r2SCAN+rVV10 predicts that Mn7CuO8 (P4/mmm, no. 123) (remark: not the ground state) has a unit-cell volume of 170.0 Å³ and a number of formula units Z of 1. r²SCAN predicts that NiRuBe2 (Fm-3m, no. 225) has a volume of the unit cell of 154.7 Å³, a number of formula units Z of 4 and a volume per atom of 9.670 Å³.